Calculated properties

Formula & Symmetry & System & experiment & Theory & Remark & Result \\
\hline
NiAuZn6 & C2/m & - & - & r2SCAN meta-GGA & - & convex hull distance ΔE$_{hull}$ 88 meV/atom; atomization energy per atom 2.22 eV per atom; electronic density of states at the Fermi level N(E$_F$) 0.25 per eV per atom; unrenormalised electronic heat capacity coefficient 4.64 mJ/(mol K²); crystal density 9.56 g/cc; spin-orbit-corrected formation energy per atom -0.110 eV per atom \\
Pd$_2$TiMg$_3$ & Fd$\bar{3}$m & - & - & r2SCAN meta-GGA & - & convex hull distance ΔE$_{hull}$ 12 meV/atom; atomization energy per atom 3.50 eV per atom; electronic density of states at the Fermi level N(E$_F$) 0.54 per eV per atom; unrenormalised electronic heat capacity coefficient 7.62 mJ/(mol K²); crystal density 5.15 g/cc \\
ordered Mg$_{0.25}$Zn$_{0.75}$O & Cm & - & - & r2SCAN meta-GGA & - & C$_v$(50 K) 6.6 J/(mol K); C$_v$(100 K) 16.2 J/(mol K); C$_v$(200 K) 30.8 J/(mol K); C$_v$(298 K) 39.0 J/(mol K); C$_v$(600 K) 46.6 J/(mol K); C$_v$(1000 K) 48.6 J/(mol K) \\
ZnIrMg$_4$ & I4/mcm & - & - & r2SCAN meta-GGA & - & convex hull distance ΔE$_{hull}$ 64 meV/atom; atomization energy per atom 2.81 eV per atom; electronic density of states at the Fermi level N(E$_F$) 0.44 per eV per atom; unrenormalised electronic heat capacity coefficient 6.18 mJ/(mol K²); crystal density 5.14 g/cc; spin-orbit-corrected formation energy per atom -0.230 eV per atom \\
Ru3Ti2Al & P-3m1 & - & - & PET-OMAD-S (machine-learned potential) & - & α$_V$/3 (300 K) 7.801 ppm/°C; Grüneisen parameter at room temperature 1.767; C$_p$ at room temperature 136.80 J/(mol K); entropy at 298.15 K 154.32 J/(mol K) \\
Mo$_2$Ti$_2$C$_3$ & C2/m & - & - & PBEsol+DMFT at 600 K with a fixed double counting & - & minimum of the magnetic-ion character at the VBM and at the CBM (DMFT, 0 if gapless or if the gap is set by a wide band) 0.00 %; electronic heat capacity coefficient by DMFT 6.3 mJ/(mol K²) \\
Ti$_2$NbO$_6$ & P4$_2$/mnm & - & - & PBEsol+DMFT & - & coefficient of the T-linear term in the electronic heat capacity 21.177 mJ/(mol K²) \\
Ni$_{16}$Cr$_6$Si$_7$ & Fm$\bar{3}$m & - & - & r2SCAN meta-GGA & - & convex hull distance ΔE$_{hull}$ 0.0 meV/atom; atomization energy per atom 4.84 eV per atom; electronic density of states at the Fermi level N(E$_F$) 0.57 per eV per atom; unrenormalised electronic heat capacity coefficient 39.2 mJ/(mol K²); crystal density 7.16 g/cc \\
ordered Ta$_{0.5}$Nb$_{0.5}$SeS & Pm & superlattice with 2/2 periodicity & - & PBEsol+DMFT & - & coefficient of the T-linear term in the electronic heat capacity 4.317 mJ/(mol K²) \\
Li2Ac3OsO9 & P-3m1 & - & - & r2SCAN meta-GGA & - & convex hull distance ΔE$_{hull}$ 47 meV/atom; atomization energy per atom 5.77 eV per atom; electronic density of states at the Fermi level N(E$_F$) 0.29 per eV per atom; unrenormalised electronic heat capacity coefficient 10.2 mJ/(mol K²); crystal density 9.06 g/cc; spin-orbit-corrected formation energy per atom -2.608 eV per atom \\
Pt$_2$U & Cmcm & - & Pt2U (phase not stated): Sommerfeld coefficient 77.1 mJ/(mol K²) (polycrystal, specific heat) & r2SCAN meta-GGA & - & convex hull distance ΔE$_{hull}$ 45 meV/atom; atomization energy per atom 6.53 eV per atom; electronic density of states at the Fermi level N(E$_F$) 0.61 per eV per atom; unrenormalised electronic heat capacity coefficient 4.29 mJ/(mol K²); crystal density 17.67 g/cc; spin-orbit-corrected formation energy per atom -0.916 eV per atom \\
DyPdGe & Pmmn & - & - & r2SCAN meta-GGA & - & convex hull distance ΔE$_{hull}$ 0.0 meV/atom; electronic density of states at the Fermi level N(E$_F$) 0.31 per eV per atom; unrenormalised electronic heat capacity coefficient 2.19 mJ/(mol K²); crystal density 9.81 g/cc \\
Sc$_5$Sb$_2$As$_2$ & Cmce & - & - & r2SCAN meta-GGA & - & convex hull distance ΔE$_{hull}$ 60 meV/atom; atomization energy per atom 4.65 eV per atom; electronic density of states at the Fermi level N(E$_F$) 0.58 per eV per atom; unrenormalised electronic heat capacity coefficient 12.24 mJ/(mol K²); crystal density 5.20 g/cc; spin-orbit-corrected formation energy per atom -1.205 eV per atom \\
TiZrN & C2/m & - & - & PBEsol+DMFT & - & coefficient of the T-linear term in the electronic heat capacity 7.539 mJ/(mol K²) \\
NbTa$_2$ & - & (10$\bar{1}$0)-oriented slab, ~12 Å slab cut parallel to {211} of the cubic parent structure, with Zr occupying the outermost Ta sites & - & PBEsol+DMFT & - & coefficient of the T-linear term in the electronic heat capacity 9.975 mJ/(mol K²) \\
Sc2Pd3Zn & P-3m1 & - & - & r2SCAN meta-GGA & - & convex hull distance ΔE$_{hull}$ 19 meV/atom; atomization energy per atom 4.46 eV per atom; electronic density of states at the Fermi level N(E$_F$) 0.47 per eV per atom; unrenormalised electronic heat capacity coefficient 6.60 mJ/(mol K²); crystal density 7.97 g/cc \\
SnSc$_7$S$_5$ & Cmcm & - & - & r2SCAN meta-GGA & - & convex hull distance ΔE$_{hull}$ 14 meV/atom; atomization energy per atom 5.33 eV per atom; electronic density of states at the Fermi level N(E$_F$) 0.74 per eV per atom; unrenormalised electronic heat capacity coefficient 22.6 mJ/(mol K²); crystal density 3.96 g/cc; spin-orbit-corrected formation energy per atom -1.775 eV per atom \\
VSbSe$_3$ & Pnma & - & - & r²SCAN+rVV10 & - & C$_v$(50 K) 42.0 J/(mol K); C$_v$(100 K) 83.5 J/(mol K); C$_v$(200 K) 111.0 J/(mol K); C$_v$(298 K) 118.0 J/(mol K); C$_v$(600 K) 123.0 J/(mol K); C$_v$(1000 K) 124.0 J/(mol K) \\
Pd$_5$Ba & P6/mmm & - & - & r2SCAN meta-GGA & - & heat capacity C$_p$ at room temperature 151.8 J/(mol K); specific heat capacity at room temperature 0.227 kJ/(kg K); molar electronic heat capacity C$_e$ 3.6 J/(mol K) \\
stoichiometric Au$_5$Sn & - & - & - & r2SCAN meta-GGA & - & relative volume of formation -4.27 %; formation energy (E$_{form}$) -16.14 kJ/mol; energy with respect to the most stable combination of other phases 21.0 kJ/mol \\
Rh$_2$RuCo & P4/mmm & - & - & r2SCAN meta-GGA & - & convex hull distance ΔE$_{hull}$ 67 meV/atom; atomization energy per atom 5.43 eV per atom; electronic density of states at the Fermi level N(E$_F$) 0.88 per eV per atom; unrenormalised electronic heat capacity coefficient 8.28 mJ/(mol K²); crystal density 11.56 g/cc \\
Rh$_5$MgCa$_2$Si$_2$ & P4/mbm & - & - & r2SCAN meta-GGA & - & convex hull distance ΔE$_{hull}$ 5 meV/atom; atomization energy per atom 5.03 eV per atom; electronic density of states at the Fermi level N(E$_F$) 0.37 per eV per atom; unrenormalised electronic heat capacity coefficient 8.7 mJ/(mol K²); crystal density 6.88 g/cc \\
CeThSn6 & P4/mmm & - & - & r2SCAN meta-GGA & - & convex hull distance ΔE$_{hull}$ 10 meV/atom; atomization energy per atom 4.16 eV per atom; electronic density of states at the Fermi level N(E$_F$) 0.72 per eV per atom; unrenormalised electronic heat capacity coefficient 13.60 mJ/(mol K²); crystal density 8.47 g/cc; spin-orbit-corrected formation energy per atom -0.474 eV per atom \\
Zr$_5$CN$_4$ & R$\bar{3}$m & - & - & r2SCAN meta-GGA & - & convex hull distance ΔE$_{hull}$ 16 meV/atom; atomization energy per atom 7.29 eV per atom; electronic density of states at the Fermi level N(E$_F$) 0.29 per eV per atom; unrenormalised electronic heat capacity coefficient 6.9 mJ/(mol K²); crystal density 7.09 g/cc \\
Ru2Ir9Co & P4/mmm & -1.2% biaxial strain in the (001) plane & - & PBEsol+DMFT & - & coefficient of the T-linear term in the electronic heat capacity 26.92 mJ/(mol K²) \\
NiCo$_2$Y$_3$ (110) surface & P4/mmm & t$_{film}$ = 4.7 Å & - & PBEsol+DMFT & - & coefficient of the T-linear term in the electronic heat capacity 35.700 mJ/(mol K²) \\
amorphous Si50Al40Ti10 oxide & - & - & - & r²SCAN+rVV10 & a learned potential made the glass & phonon entropy S$_{ph}$ (T = 300 K) 1.72 k_B per atom; zero-point vibrational energy (ZPVE) 96.6 meV/atom \\
A15 Mo$_3$Ge & - & - & - & r2SCAN meta-GGA & - & specific heat capacity at room temperature 0.263 kJ/(kg K); molar electronic heat capacity C$_e$ 1.6 J/(mol K) \\
MoRu$_2$Ge & P4/mmm & - & - & r2SCAN meta-GGA & - & convex hull distance ΔE$_{hull}$ 69 meV/atom; atomization energy per atom 5.62 eV per atom; electronic density of states at the Fermi level N(E$_F$) 0.62 per eV per atom; unrenormalised electronic heat capacity coefficient 5.84 mJ/(mol K²); crystal density 10.99 g/cc \\
PaS$_2$ & P$\bar{6}$2m & - & - & r2SCAN meta-GGA & - & convex hull distance ΔE$_{hull}$ 0.0 meV/atom; atomization energy per atom 6.01 eV per atom; electronic density of states at the Fermi level N(E$_F$) 0.31 per eV per atom; unrenormalised electronic heat capacity coefficient 2.16 mJ/(mol K²); crystal density 7.84 g/cc; spin-orbit-corrected formation energy per atom -1.921 eV per atom \\
WTiS$_2$Se$_2$ & P$\bar{3}$m1 & -0.5% equibiaxial strain in (0001) & - & PBEsol+DMFT & - & coefficient of the T-linear term in the electronic heat capacity 2.166 mJ/(mol K²) \\
PtRh$_9$Co$_2$ & P4/mmm & - & - & r2SCAN meta-GGA & - & convex hull distance ΔE$_{hull}$ 40 meV/atom; atomization energy per atom 5.33 eV per atom; electronic density of states at the Fermi level N(E$_F$) 1.14 per eV per atom; unrenormalised electronic heat capacity coefficient 32.2 mJ/(mol K²); crystal density 12.65 g/cc; spin-orbit-corrected formation energy per atom 0.008 eV per atom \\